{"formula": "Sc4RuIr2Sn", "sg": "R-3m", "xc": "DFT-r2SCAN", "energy above hull [meV/atom]": 72, "cohesive energy [eV/atom]": 5.84, "states at Fermi level [per eV per atom]": 0.30, "unenhanced Sommerfeld coefficient [mJ/(mol K²)]": 5.60, "density [g/cm³]": 9.16, "formation energy with spin-orbit coupling [eV/atom]": -0.840}